Computed values

Formula	Space group	Theory	Remark	Result
PrFe3In2	P6/mmm	PBE	-	unit cell volume (18 atoms) 338.8 Å³
HgCd$_{3}$MgSeTe$_{4}$	Cm	MACE-MPA-0+D3(BJ) (machine-learned potential)	-	unit cell volume (20 atoms) 671.2 Å³; volume per atom 33.56 Å³
NbTiSiC	P$\bar{3}$m1	PBEsol	-	unit cell volume (8 atoms) 105.0 Å³; volume per atom 13.13 Å³
Ni$_{5}$Mn$_{4}$	I4/mmm	MEAM (force field)	not the ground state	unit cell volume 208.9 Å³; number of atoms in the cell 18
SnTeO$_{4}$	Pnma	PBEsol	-	unit cell volume 421.2 Å³; number of atoms in the cell 24
Zr13Co8Au6Sn13	R3	r2SCAN	-	unit cell volume (hexagonal axes, Z = 3) 2425 Å³
Rh$_{2}$NaH$_{2}$	I4/mmm	r2SCAN	-	unit cell volume 105.7 Å³; number of formula units Z 2
TeS$_{4}$O$_{14}$	P2$_{1}$/c	r²SCAN+rVV10	-	unit cell volume (76 atoms) 997.1 Å³; volume per atom 13.12 Å³
MoSSe	Cm	rev-vdW-DF2	-	unit cell volume (Z = 4) 230.2 Å³; volume per atom 19.18 Å³
SnZr$_{2}$SSe$_{5}$	P3m1	r²SCAN+D3(BJ)	doubtful	unit cell volume 227.8 Å³; number of atoms in the cell 9
Pd$_{4}$Ni$_{2}$Co$_{6}$Fe$_{3}$	Cm	MACE-MPA-0 (machine-learned potential)	-	unit cell volume (30 atoms) 377.8 Å³; volume per atom 12.59 Å³
Si$_{3}$CGe$_{2}$	I$\bar{4}$m2	PET-OMAD-S (machine-learned potential)	-	unit cell volume (12 atoms) 203.1 Å³; volume per atom 16.93 Å³
KNa2BiBr6	R3	MACE-MPA-0 (machine-learned potential)	-	unit cell volume (hexagonal axes) 1066 Å³; number of formula units Z 3
ZnO	P6$_{3}$mc	PBEsol	-	unit cell volume 235.3 Å³; number of formula units Z 10
InMn$_{3}$Ti$_{3}$P	Amm2	PBEsol	-	unit cell volume (16 atoms) 216.3 Å³; volume per atom 13.52 Å³
In$_{2}$CdGeO$_{6}$	R$\bar{3}$	r2SCAN	-	unit cell volume (hexagonal axes, Z = 3) 362.5 Å³
Ti$_{2}$ZrO$_{6}$	C222	rigid-ion Morse (force field)	-	unit cell volume (Z = 2) 392.1 Å³; volume per atom 21.78 Å³
BeCa$_{2}$Ge$_{2}$O$_{7}$	P$\bar{4}$2$_{1}$m	PBEsol	-	unit cell volume (Z = 2) 293.0 Å³
Pb$_{2}$SnCd$_{3}$As$_{3}$Sb$_{3}$	Cm	PBEsol	-	unit cell volume (24 atoms) 761.8 Å³
HfScP$_{2}$	I4$_{1}$/amd	PBEsol	-	unit cell volume (16 atoms) 282.0 Å³
RuCo$_{3}$Zr$_{3}$Mg	Cm	MACE-MPA-0 (machine-learned potential)	-	unit cell volume 254.7 Å³; number of formula units Z 2
LiCaH3	Pm-3m	PBEsol+D3(BJ)	-	unit cell volume 43.21 Å³; number of formula units Z 1
Sn$_{3}$IrNi	Pnma	r2SCAN	-	unit cell volume 395.0 Å³; number of atoms in the cell 20
Sc$_{2}$Ca$_{3}$O$_{6}$	I4/mmm	HSE06	-	unit cell volume 303.7 Å³; number of formula units Z 2
FeRbSi$_{2}$O$_{6}$	P1	r²SCAN+U	-	unit cell volume 322.6 Å³; number of formula units Z 2
V$_{2}$Se$_{3}$SN$_{6}$Cl$_{4}$	P1	PET-OMat-S+D3(BJ) (machine-learned potential)	-	unit cell volume 300.4 Å³; number of formula units Z 1
Sn$_{2}$NiRhCa	I$\bar{4}$m2	SOGGA	-	unit cell volume 203.1 Å³; number of atoms in the cell 10
Ga$_{2}$Ni$_{2}$ScSr	P$\bar{3}$m1	optB88-vdW	-	unit cell volume (Z = 1) 115.5 Å³
Ni$_{6}$PtCo	P4/mmm	PBEsol	-	unit cell volume (Z = 1) 88.29 Å³; volume per atom 11.04 Å³
AuNiSe2	Amm2	SevenNet-0 (machine-learned potential)	-	unit cell volume 530.0 Å³; number of formula units Z 6
K2Mn3ZrF12	R-3m	PBE+U	-	unit cell volume (hexagonal axes, Z = 3) 1013 Å³
Co$_{3}$IrGeSi$_{3}$	R3	PW91	-	unit cell volume (hexagonal axes) 289.5 Å³; number of atoms in the cell 24